Compound & Symmetry & System & Theory & Median free path (heat carriers) [nm] & Median speed (heat carriers) [km/s] & Median lifetime (heat carriers) [ps] \\
\hline
Ba2RhO3F & #129 & at 300 K & r²SCAN & 19 & 2.3 & 7.6 \\
HfZrGe2O8 & #119 & at 300 K & r²SCAN & 44 & 3.4 & 11 \\